Simulation summary

crystal & space group & method & result & observed \\
\hline
RhZr$_3$S$_6$ & R$\bar{3}$ & r²SCAN & E$_{hull}$ 40 meV/atom; cohesive energy 5.60 eV atom⁻¹; total DOS at the Fermi energy 0.31 per eV per atom; Sommerfeld parameter γ from the bare DOS at E$_F$ 7.3 mJ/(mol K²); mass density 4.76 g/cm3 & - \\
Ag$_6$Sn$_5$ & C2/c & r²SCAN & E$_{hull}$ 94 meV/atom; cohesive energy 2.95 eV atom⁻¹; total DOS at the Fermi energy 0.36 per eV per atom; Sommerfeld parameter γ from the bare DOS at E$_F$ 9.2 mJ/(mol K²); mass density 8.36 g/cm3; ΔE$_f$ with SOC 0.097 eV atom⁻¹ & - \\
A15 trimolybdenum silicide (Mo3Si) & - & r²SCAN & E$_{hull}$ 0.0 meV/atom; cohesive energy 5.72 eV atom⁻¹; total DOS at the Fermi energy 0.44 per eV per atom; Sommerfeld parameter γ from the bare DOS at E$_F$ 4.12 mJ/(mol K²); mass density 9.00 g/cm3 & density = 8.968 g/cm³ (X-ray) \\
LuNi2Al3 & P6/mmm & r²SCAN & E$_{hull}$ 2 meV/atom; cohesive energy 4.75 eV atom⁻¹; total DOS at the Fermi energy 0.37 per eV per atom; Sommerfeld parameter γ from the bare DOS at E$_F$ 5.22 mJ/(mol K²); mass density 6.78 g/cm3 & - \\
V12GaAl3 & Pmmm & r²SCAN & E$_{hull}$ 83 meV/atom; cohesive energy 4.55 eV atom⁻¹; total DOS at the Fermi energy 1.10 per eV per atom; Sommerfeld parameter γ from the bare DOS at E$_F$ 41.4 mJ/(mol K²); mass density 5.71 g/cm3 & - \\
Sc5IrCu4 & P4/mmm & r²SCAN & E$_{hull}$ 20 meV/atom; cohesive energy 4.73 eV atom⁻¹; total DOS at the Fermi energy 0.60 per eV per atom; Sommerfeld parameter γ from the bare DOS at E$_F$ 14.1 mJ/(mol K²); mass density 6.61 g/cm3; ΔE$_f$ with SOC -0.439 eV atom⁻¹ & - \\
Pt12InSb3 & Fmm2 & r²SCAN & E$_{hull}$ 61 meV/atom; cohesive energy 5.14 eV atom⁻¹; total DOS at the Fermi energy 0.36 per eV per atom; Sommerfeld parameter γ from the bare DOS at E$_F$ 13.6 mJ/(mol K²); mass density 17.4 g/cm3; ΔE$_f$ with SOC -0.214 eV atom⁻¹ & - \\
Sc4Nb2Sn3N3 & C2/c & r²SCAN & E$_{hull}$ 93 meV/atom; cohesive energy 5.61 eV atom⁻¹; total DOS at the Fermi energy 0.37 per eV per atom; Sommerfeld parameter γ from the bare DOS at E$_F$ 10.4 mJ/(mol K²); mass density 6.47 g/cm3; ΔE$_f$ with SOC -1.185 eV atom⁻¹ & - \\
Cu$_2$AsCl$_6$ & C2/c & r2SCAN+U+rVV10 & E$_{hull}$ 91 meV/atom; total DOS at the Fermi energy 0.36 per eV per atom; Sommerfeld parameter γ from the bare DOS at E$_F$ 7.56 mJ/(mol K²); mass density 3.22 g/cm3 & - \\
AgCu$_2$Se$_3$ & Cc & r²SCAN & E$_{hull}$ 65 meV/atom; cohesive energy 3.15 eV atom⁻¹; total DOS at the Fermi energy 0.82 per eV per atom; Sommerfeld parameter γ from the bare DOS at E$_F$ 11.58 mJ/(mol K²); mass density 5.99 g/cm3 & - \\
Y$_3$PtGa$_3$ & C2/m & r²SCAN & E$_{hull}$ 14 meV/atom; cohesive energy 4.73 eV atom⁻¹; total DOS at the Fermi energy 0.47 per eV per atom; Sommerfeld parameter γ from the bare DOS at E$_F$ 7.70 mJ/(mol K²); mass density 7.21 g/cm3; ΔE$_f$ with SOC -0.936 eV atom⁻¹ & - \\
Pb$_2$NiUS$_5$ & Cmc2$_1$ & r²SCAN & E$_{hull}$ 46 meV/atom; cohesive energy 4.36 eV atom⁻¹; total DOS at the Fermi energy 0.39 per eV per atom; Sommerfeld parameter γ from the bare DOS at E$_F$ 8.28 mJ/(mol K²); mass density 6.83 g/cm3; ΔE$_f$ with SOC -0.919 eV atom⁻¹ & - \\
TiNbRh2 & P4/mmm & r²SCAN & E$_{hull}$ 0.0 meV/atom; cohesive energy 6.16 eV atom⁻¹; total DOS at the Fermi energy 0.40 per eV per atom; Sommerfeld parameter γ from the bare DOS at E$_F$ 3.80 mJ/(mol K²); mass density 9.47 g/cm3 & - \\
V$_2$AlC (vanadium aluminum carbide) & R3m & r²SCAN & E$_{hull}$ 16 meV/atom; cohesive energy 5.71 eV atom⁻¹; total DOS at the Fermi energy 0.59 per eV per atom; Sommerfeld parameter γ from the bare DOS at E$_F$ 5.56 mJ/(mol K²); mass density 4.94 g/cm3 & V2AlC (MAX phase, P63/mmc): Sommerfeld coefficient = 9.08 mJ/(mol K²) (low-temperature heat capacity); V2AlC (P63/mmc): density = 4.81 g/cm³ (polycrystal) \\
Ca$_2$LaZn$_3$ & P4/mmm & r²SCAN & E$_{hull}$ 34 meV/atom; cohesive energy 2.35 eV atom⁻¹; total DOS at the Fermi energy 0.74 per eV per atom; Sommerfeld parameter γ from the bare DOS at E$_F$ 10.50 mJ/(mol K²); mass density 4.57 g/cm3 & - \\
CaPdCu$_4$ & F$\bar{4}$3m & r²SCAN & E$_{hull}$ 44 meV/atom; cohesive energy 3.83 eV atom⁻¹; total DOS at the Fermi energy 0.26 per eV per atom; Sommerfeld parameter γ from the bare DOS at E$_F$ 3.66 mJ/(mol K²); mass density 7.70 g/cm3 & - \\
Sc3PtSi3 & Pnma & r²SCAN & E$_{hull}$ 0.0 meV/atom; cohesive energy 5.59 eV atom⁻¹; total DOS at the Fermi energy 0.54 per eV per atom; Sommerfeld parameter γ from the bare DOS at E$_F$ 8.96 mJ/(mol K²); mass density 5.71 g/cm3; ΔE$_f$ with SOC -1.053 eV atom⁻¹ & - \\
BaCaMg2Si2 & P-3m1 & r²SCAN & E$_{hull}$ 65 meV/atom; cohesive energy 3.24 eV atom⁻¹; total DOS at the Fermi energy 0.10 per eV per atom; Sommerfeld parameter γ from the bare DOS at E$_F$ 1.44 mJ/(mol K²); mass density 2.99 g/cm3 & - \\
BaYPd10 & Pmmm & r²SCAN & E$_{hull}$ 36 meV/atom; cohesive energy 4.37 eV atom⁻¹; total DOS at the Fermi energy 0.93 per eV per atom; Sommerfeld parameter γ from the bare DOS at E$_F$ 26.3 mJ/(mol K²); mass density 9.63 g/cm3 & - \\
HfZr3C2Sb2 & P3m1 & r²SCAN & E$_{hull}$ 47 meV/atom; cohesive energy 6.36 eV atom⁻¹; total DOS at the Fermi energy 0.48 per eV per atom; Sommerfeld parameter γ from the bare DOS at E$_F$ 8.96 mJ/(mol K²); mass density 8.36 g/cm3; ΔE$_f$ with SOC -0.887 eV atom⁻¹ & - \\
InTaSe2 & P-6m2 & r²SCAN & E$_{hull}$ 32 meV/atom; cohesive energy 4.57 eV atom⁻¹; total DOS at the Fermi energy 0.49 per eV per atom; Sommerfeld parameter γ from the bare DOS at E$_F$ 4.68 mJ/(mol K²); mass density 8.15 g/cm3; ΔE$_f$ with SOC -0.709 eV atom⁻¹ & - \\
Ta$_4$CrRu$_3$ & P4/mmm & r²SCAN & E$_{hull}$ 47 meV/atom; cohesive energy 7.09 eV atom⁻¹; total DOS at the Fermi energy 0.73 per eV per atom; Sommerfeld parameter γ from the bare DOS at E$_F$ 13.68 mJ/(mol K²); mass density 14.51 g/cm3; ΔE$_f$ with SOC -0.323 eV atom⁻¹ & - \\
HfTiC & P3m1 & r²SCAN & E$_{hull}$ 89 meV/atom; cohesive energy 6.90 eV atom⁻¹; total DOS at the Fermi energy 0.58 per eV per atom; Sommerfeld parameter γ from the bare DOS at E$_F$ 4.11 mJ/(mol K²); mass density 8.85 g/cm3; ΔE$_f$ with SOC -0.683 eV atom⁻¹ & - \\
La3SnO & C2/m & r2SCAN+rVV10 & E$_{hull}$ 93 meV/atom; cohesive energy 5.43 eV atom⁻¹; total DOS at the Fermi energy 0.62 per eV per atom; Sommerfeld parameter γ from the bare DOS at E$_F$ 7.35 mJ/(mol K²); mass density 6.29 g/cm3; ΔE$_f$ with SOC -1.633 eV atom⁻¹ & - \\